DFT results

crystal	space group	method	result
Pt<sub>5</sub>NiMn<sub>4</sub>	Pmmm	r²SCAN + SOC	magnetocrystalline anisotropy energy per unit volume 3.89 MJ/m³; magneto-crystalline anisotropy energy E<sub>MCA</sub> 0.70 meV per magnetic atom
GaFe<sub>6</sub>Ge	P-6m2	r²SCAN + SOC	magnetocrystalline anisotropy energy per unit volume -1.19 MJ/m³; magneto-crystalline anisotropy energy E<sub>MCA</sub> -0.12 meV per magnetic atom; spin-only magnetisation 1.79 T